formula	symmetry	functional	remark	result
ScSi4B18C	C2/m	r²SCAN + SOC	The undoped crystal's own electrons and holes change the coefficient by 10 μV/K or more up to 10¹⁸ per cm³ at 900 K, and the second set's often at heavier doping and lower temperature too. Those values hang on the gap, and on giving electrons and holes the same relaxation time. r2SCAN usually makes a gap too narrow	undoped Seebeck coefficient with scattering by density of states (600 K) -235 μV/K; undoped Seebeck coefficient with scattering by density of states (900 K) -147 μV/K
As4BeCdSn2	I-42m	r²SCAN + SOC	The undoped crystal's own electrons and holes change the coefficient by 10 μV/K or more up to 10¹⁹ per cm³ at 600 K and up to 10²⁰ at 900 K, and the second set's often at heavier doping and lower temperature too. Those values, of which some even have their sign reversed, hang on the gap, and on giving electrons and holes the same relaxation time. r2SCAN usually makes a gap too narrow. HSE06 gives these bands a gap of 0.60 eV	undoped Seebeck coefficient with scattering by density of states (300 K) -306 μV/K; undoped Seebeck coefficient with scattering by density of states (600 K) -255 μV/K; undoped Seebeck coefficient with scattering by density of states (900 K) -199 μV/K
AsCuGeS	R3m	HSE06 + SOC	-	undoped Seebeck coefficient with scattering by density of states (300 K) -680 μV/K; undoped Seebeck coefficient with scattering by density of states (600 K) -332 μV/K; undoped Seebeck coefficient with scattering by density of states (900 K) -222 μV/K
Sr3Ca3As4P2	P-62m	r²SCAN + SOC	The undoped crystal's own electrons and holes change the coefficient by 10 μV/K or more up to 10¹⁹ per cm³ at 600 K and up to 10²⁰ at 900 K, and the second set's often at heavier doping and lower temperature too. Those values, of which some even have their sign reversed, hang on the gap, and on giving electrons and holes the same relaxation time. r2SCAN usually makes a gap too narrow. HSE06 gives these bands a gap of 0.65 eV	undoped Seebeck coefficient with scattering by density of states (300 K) -252 μV/K; undoped Seebeck coefficient with scattering by density of states (600 K) -151 μV/K; undoped Seebeck coefficient with scattering by density of states (900 K) -117 μV/K
CdInSSb	R3m	HSE06 + SOC	-	undoped Seebeck coefficient with scattering by density of states (300 K) -115 μV/K; undoped Seebeck coefficient with scattering by density of states (600 K) -79 μV/K; undoped Seebeck coefficient with scattering by density of states (900 K) -70 μV/K
CdCu2S3SeSn	Cm	HSE06 + SOC	-	undoped Seebeck coefficient with scattering by density of states (600 K) -798 μV/K; undoped Seebeck coefficient with scattering by density of states (900 K) -522 μV/K
AlGaP2	P-4m2	r²SCAN + SOC	-	undoped Seebeck coefficient with scattering by density of states (900 K) -352 μV/K
S5SnTb2	Pbam	r²SCAN + SOC	The undoped crystal's own electrons and holes change the coefficient by 10 μV/K or more up to 10¹⁹ per cm³ at 600 K and up to 10²⁰ at 900 K, and the second set's often at heavier doping and lower temperature too. Those values, of which some even have their sign reversed, hang on the gap, and on giving electrons and holes the same relaxation time. r2SCAN usually makes a gap too narrow. In the DFT code and without spin-orbit coupling, HSE06 gives these bands a gap of 0.93 eV	undoped Seebeck coefficient with scattering by density of states (300 K) -763 μV/K; undoped Seebeck coefficient with scattering by density of states (600 K) -386 μV/K; undoped Seebeck coefficient with scattering by density of states (900 K) -260 μV/K
CdIn2SnAs4	I-42m	HSE06 + SOC	-	undoped Seebeck coefficient with scattering by density of states (300 K) -471 μV/K; undoped Seebeck coefficient with scattering by density of states (600 K) -212 μV/K; undoped Seebeck coefficient with scattering by density of states (900 K) -136 μV/K
HgInAsSe	R3m	r²SCAN + SOC	The undoped crystal's own electrons and holes change the coefficient by 10 μV/K or more up to 10¹⁹ per cm³ at 300 K, up to 10¹⁹ at 600 K and up to 10²⁰ at 900 K, and the second set's often at heavier doping and lower temperature too. Those values, of which some even have their sign reversed, hang on the gap, and on giving electrons and holes the same relaxation time. r2SCAN can close a real gap	undoped Seebeck coefficient with scattering by density of states (300 K) -101 μV/K; undoped Seebeck coefficient with scattering by density of states (600 K) -72 μV/K; undoped Seebeck coefficient with scattering by density of states (900 K) -58 μV/K
CdGaSbTe	R3m	HSE06 + SOC	-	undoped Seebeck coefficient with scattering by density of states (300 K) -696 μV/K; undoped Seebeck coefficient with scattering by density of states (600 K) -355 μV/K; undoped Seebeck coefficient with scattering by density of states (900 K) -235 μV/K
Zr2TeS3	C2/m	HSE06 + SOC	-	undoped Seebeck coefficient with scattering by density of states (300 K) 635 μV/K; undoped Seebeck coefficient with scattering by density of states (600 K) 361 μV/K; undoped Seebeck coefficient with scattering by density of states (900 K) 266 μV/K